Simulation summary

At the Boltzmann equation in PET-OMat, on a structure that the potential relaxed and DFT didn't level, CuTh3PO5 (P3m1) (temperature: 300) shows a mean LTC at 300 K (phonon Boltzmann equation, machine-learned force field) of 6.48 W m⁻¹ K⁻¹, a largest eigenvalue of the κ_l tensor at 300 K (MLIP + BTE) of 8.69 W m⁻¹ K⁻¹, a min. principal κ_L (300 K, BTE, MLIP) of 2.07 W m⁻¹ K⁻¹, a ratio of maximum to minimum directional lattice thermal conductivity at 300 K from the Boltzmann transport equation with a machine learning interatomic potential of 4.20, a MLIP-BTE average κ_lat at 300 K with no isotope scattering of 6.50 W m⁻¹ K⁻¹ and a mean relative phonon linewidth at 300 K (BTE, machine-learning potential) of 2.4 %.
According to Boltzmann equation in PET-MAD, on a structure that the potential relaxed and DFT didn't, Cs2CuInP2 (Ibam) (temperature: 300) has a mean LTC at 300 K (phonon Boltzmann equation, machine-learned force field) of 0.77 W m⁻¹ K⁻¹, a largest eigenvalue of the κ_l tensor at 300 K (MLIP + BTE) of 0.98 W m⁻¹ K⁻¹, a min. principal κ_L (300 K, BTE, MLIP) of 0.49 W m⁻¹ K⁻¹, a ratio of maximum to minimum directional lattice thermal conductivity at 300 K from the Boltzmann transport equation with a machine learning interatomic potential of 2.01, a MLIP-BTE average κ_lat at 300 K with no isotope scattering of 0.77 W m⁻¹ K⁻¹ and a mean relative phonon linewidth at 300 K (BTE, machine-learning potential) of 4.2 %.
According to Boltzmann equation in PET-OMAD, on a structure that the potential relaxed and DFT didn't, RuSbAs (Pmn2₁) (temperature: 300) has a mean LTC at 300 K (phonon Boltzmann equation, machine-learned force field) of 21.14 W m⁻¹ K⁻¹, a largest eigenvalue of the κ_l tensor at 300 K (MLIP + BTE) of 23.05 W m⁻¹ K⁻¹, a min. principal κ_L (300 K, BTE, MLIP) of 19.21 W m⁻¹ K⁻¹, a ratio of maximum to minimum directional lattice thermal conductivity at 300 K from the Boltzmann transport equation with a machine learning interatomic potential of 1.20, a MLIP-BTE average κ_lat at 300 K with no isotope scattering of 21.98 W m⁻¹ K⁻¹ and a mean relative phonon linewidth at 300 K (BTE, machine-learning potential) of 0.4 %.
At the Boltzmann equation in PET-MAD, on a structure that the potential relaxed and DFT didn't level, NaLiTa₂S₄ (P3̄m1) (temperature: 300) shows a mean LTC at 300 K (phonon Boltzmann equation, machine-learned force field) of 8.84 W m⁻¹ K⁻¹, a largest eigenvalue of the κ_l tensor at 300 K (MLIP + BTE) of 11.92 W m⁻¹ K⁻¹, a min. principal κ_L (300 K, BTE, MLIP) of 2.69 W m⁻¹ K⁻¹, a ratio of maximum to minimum directional lattice thermal conductivity at 300 K from the Boltzmann transport equation with a machine learning interatomic potential of 4.43, a MLIP-BTE average κ_lat at 300 K with no isotope scattering of 8.89 W m⁻¹ K⁻¹ and a mean relative phonon linewidth at 300 K (BTE, machine-learning potential) of 1.5 %.
At the Boltzmann equation in PET-MAD, on a structure that the potential relaxed and DFT didn't level, Zn₂As₂Te (P222₁) (temperature: 300, grain: 50) shows a mean LTC at 300 K (phonon Boltzmann equation, machine-learned force field) of 5.30 W m⁻¹ K⁻¹, a largest eigenvalue of the κ_l tensor at 300 K (MLIP + BTE) of 6.20 W m⁻¹ K⁻¹, a min. principal κ_L (300 K, BTE, MLIP) of 4.55 W m⁻¹ K⁻¹, a ratio of maximum to minimum directional lattice thermal conductivity at 300 K from the Boltzmann transport equation with a machine learning interatomic potential of 1.36, a MLIP-BTE average κ_lat at 300 K with no isotope scattering of 5.38 W m⁻¹ K⁻¹ and a mean relative phonon linewidth at 300 K (BTE, machine-learning potential) of 1.2 %.
According to Boltzmann equation in PET-OMat, on a structure that the potential relaxed and DFT didn't, SmMgCuAs₂ (P3m1) (temperature: 300) has a mean LTC at 300 K (phonon Boltzmann equation, machine-learned force field) of 1.26 W m⁻¹ K⁻¹, a largest eigenvalue of the κ_l tensor at 300 K (MLIP + BTE) of 1.59 W m⁻¹ K⁻¹, a min. principal κ_L (300 K, BTE, MLIP) of 0.60 W m⁻¹ K⁻¹, a ratio of maximum to minimum directional lattice thermal conductivity at 300 K from the Boltzmann transport equation with a machine learning interatomic potential of 2.65, a MLIP-BTE average κ_lat at 300 K with no isotope scattering of 1.28 W m⁻¹ K⁻¹ and a mean relative phonon linewidth at 300 K (BTE, machine-learning potential) of 6.9 %.
According to Boltzmann equation in PET-MAD, on a structure that the potential relaxed and DFT didn't, Ca₂AgReO₆ (P2₁/c) (temperature: 300) has a mean LTC at 300 K (phonon Boltzmann equation, machine-learned force field) of 1.48 W m⁻¹ K⁻¹, a largest eigenvalue of the κ_l tensor at 300 K (MLIP + BTE) of 1.71 W m⁻¹ K⁻¹, a min. principal κ_L (300 K, BTE, MLIP) of 1.27 W m⁻¹ K⁻¹, a ratio of maximum to minimum directional lattice thermal conductivity at 300 K from the Boltzmann transport equation with a machine learning interatomic potential of 1.34, a MLIP-BTE average κ_lat at 300 K with no isotope scattering of 1.49 W m⁻¹ K⁻¹ and a mean relative phonon linewidth at 300 K (BTE, machine-learning potential) of 5.3 %.
At the Boltzmann equation in PET-MAD, on a structure that the potential relaxed and DFT didn't level, LaAcO3 (P-3m1) (temperature: 300) shows a mean LTC at 300 K (phonon Boltzmann equation, machine-learned force field) of 2.99 W m⁻¹ K⁻¹, a largest eigenvalue of the κ_l tensor at 300 K (MLIP + BTE) of 3.27 W m⁻¹ K⁻¹, a min. principal κ_L (300 K, BTE, MLIP) of 2.44 W m⁻¹ K⁻¹, a ratio of maximum to minimum directional lattice thermal conductivity at 300 K from the Boltzmann transport equation with a machine learning interatomic potential of 1.34, a MLIP-BTE average κ_lat at 300 K with no isotope scattering of 3.00 W m⁻¹ K⁻¹ and a mean relative phonon linewidth at 300 K (BTE, machine-learning potential) of 3.4 %.
According to Boltzmann equation in PET-MAD, on a structure that the potential relaxed and DFT didn't, NaScO₂ (R3̄m) (temperature: 300, grain: 20) has a mean LTC at 300 K (phonon Boltzmann equation, machine-learned force field) of 11.61 W m⁻¹ K⁻¹, a largest eigenvalue of the κ_l tensor at 300 K (MLIP + BTE) of 14.60 W m⁻¹ K⁻¹, a min. principal κ_L (300 K, BTE, MLIP) of 5.63 W m⁻¹ K⁻¹, a ratio of maximum to minimum directional lattice thermal conductivity at 300 K from the Boltzmann transport equation with a machine learning interatomic potential of 2.59, a MLIP-BTE average κ_lat at 300 K with no isotope scattering of 11.62 W m⁻¹ K⁻¹ and a mean relative phonon linewidth at 300 K (BTE, machine-learning potential) of 1.8 %.
At the Boltzmann equation in PET-MAD (on a structure that the potential relaxed and DFT didn't) level, Bi₂PtSe₂S₃ (P3̄m1) (temperature: 300) shows a mean LTC at 300 K (phonon Boltzmann equation, machine-learned force field) of 8.70 W m⁻¹ K⁻¹, a largest eigenvalue of the κ_l tensor at 300 K (MLIP + BTE) of 12.70 W m⁻¹ K⁻¹, a min. principal κ_L (300 K, BTE, MLIP) of 0.80 W m⁻¹ K⁻¹, a ratio of maximum to minimum directional lattice thermal conductivity at 300 K from the Boltzmann transport equation with a machine learning interatomic potential of 15.60, a MLIP-BTE average κ_lat at 300 K with no isotope scattering of 8.90 W m⁻¹ K⁻¹ and a mean relative phonon linewidth at 300 K (BTE, machine-learning potential) of 2.4 %.
According to Boltzmann equation in PET-MAD, on a structure that the potential relaxed and DFT didn't, SrZnNI (Cmcm) (temperature: 300) has a mean LTC at 300 K (phonon Boltzmann equation, machine-learned force field) of 5.30 W m⁻¹ K⁻¹, a largest eigenvalue of the κ_l tensor at 300 K (MLIP + BTE) of 10.86 W m⁻¹ K⁻¹, a min. principal κ_L (300 K, BTE, MLIP) of 1.45 W m⁻¹ K⁻¹, a ratio of maximum to minimum directional lattice thermal conductivity at 300 K from the Boltzmann transport equation with a machine learning interatomic potential of 7.51, a MLIP-BTE average κ_lat at 300 K with no isotope scattering of 5.53 W m⁻¹ K⁻¹ and a mean relative phonon linewidth at 300 K (BTE, machine-learning potential) of 1.6 %.
According to Boltzmann equation in PET-MAD, on a structure that the potential relaxed and DFT didn't, CaIn2Te4 (Cccm) (temperature: 300) has a mean LTC at 300 K (phonon Boltzmann equation, machine-learned force field) of 0.54 W m⁻¹ K⁻¹, a largest eigenvalue of the κ_l tensor at 300 K (MLIP + BTE) of 0.75 W m⁻¹ K⁻¹, a min. principal κ_L (300 K, BTE, MLIP) of 0.41 W m⁻¹ K⁻¹, a ratio of maximum to minimum directional lattice thermal conductivity at 300 K from the Boltzmann transport equation with a machine learning interatomic potential of 1.81, a MLIP-BTE average κ_lat at 300 K with no isotope scattering of 0.54 W m⁻¹ K⁻¹ and a mean relative phonon linewidth at 300 K (BTE, machine-learning potential) of 5.6 %.